Calculated properties

Al$_3$Zr$_5$ (#140); r2SCAN; TDDFT absorption depth at 30.4 nm: 9.5 nm; TDDFT absorption depth at 58.4 nm: 92.6 nm; TD-DFT reflectivity R at λ = 30.4 nm: 2.74 %; TD-DFT reflectivity R at λ = 58.4 nm: 1.8 %